Calculated properties

Task: estimate the DFT (r2SCAN) result for SnEuLi (Pnma).
Answer: mean linear thermal expansion at 300 K in the full quasi-harmonic approximation by r2SCAN 21.3 10⁻⁶/K, share of the positive part of the expansion at 300 K that modes with a negative Grüneisen parameter cancel, by r2SCAN 0.00 % and product of Young's modulus and the square of r2SCAN's mean linear expansion at 300 K 21.2 J/(m³ K²)